r2SCAN+rVV10 gives orthorhombic SrMgGe (space group Pnma, #62) a unit cell volume of 305.6 Å³ and a number of formula units Z of 4.
GGA-PBE predicts that tetragonal TaAsO5 (space group P4/nmm, #129) has a unit cell volume of 185.7 Å³ and a number of formula units Z of 2.
BEEF-vdW gives NaBeSb (space group P63/mmc) a unit cell volume of 141.5 Å³ and a number of atoms in the cell of 6.
r²SCAN predicts that Bi3Ge3O11 (space group Pn-3) has a unit cell volume of 765.7 Å³ and a number of formula units Z of 4.
GGA-PBE predicts that rhombohedral Gd2Co6Ni11 (space group R-3m, #166) has a unit cell volume (hexagonal axes) of 726.8 Å³ and a number of atoms in the cell of 57.
MACE-MPA-0 (machine-learned potential) gives tetragonal MgCd2Te3 (space group I-4m2, #119) a unit cell volume (12 atoms) of 433.5 Å³.
r2SCAN+rVV10 gives orthorhombic KAgAu (space group Pmma, #51) a unit cell volume (Z = 2) of 156.8 Å³ and a volume per atom of 26.14 Å³.
PET-OMat-S (machine-learned potential) gives trigonal Ag7Sn2 (space group P-3m1, #164) a unit cell volume of 174.6 Å³ and a number of atoms in the cell of 9.
r²SCAN predicts that KP2N3F2 (space group P31m) has a unit cell volume (Z = 1) of 108.6 Å³.
rVV10 gives trigonal Ge2Ga2Te5 (space group P-3m1, #164) a unit cell volume of 257.0 Å³ and a number of atoms in the cell of 9.
PW91 gives hexagonal Hf3In2Ga3 (space group P-6m2, #187) a unit cell volume (8 atoms) of 165.9 Å³ and a volume per atom of 20.74 Å³.
r²SCAN gives Sr2Pd3Si5 (space group Ibam) a unit cell volume of 730.4 Å³, a number of formula units Z of 4 and a volume per atom of 18.26 Å³.
optB86b-vdW predicts that monoclinic tantalum triselenide (TaSe3) (space group P21/m, #11) has a unit cell volume (Z = 2) of 171.0 Å³.
GGA-PBE predicts that orthorhombic lead iodide (PbI2) (space group Cmce, #64) has a unit cell volume of 606.8 Å³ and a number of formula units Z of 4.
r2SCAN+U gives Co3F8·2H2O (space group P-1) a unit cell volume (17 atoms) of 176.5 Å³.
r²SCAN predicts that RuTeSe (space group Pmn21) has a unit cell volume (6 atoms) of 124.4 Å³.